tetragonal GaPO4 [I-4] by DFT (r2SCAN) => volume of the conventional unit cell (Z = 2) 179.4 Å³
rhombohedral HgGeO3 [R32] by DFT-PBE => unit cell volume (hexagonal axes) 368.1 Å³, number of atoms in the cell 30
AgInZrSe3 [P21/m] by optB88-vdW => unit-cell volume (Z = 2) 309.7 Å³
rhombohedral Sn3Bi2P6 [R3m] by DFT-PBEsol => volume of the conventional unit cell (hexagonal axes) 720.7 Å³, number of atoms in the cell 33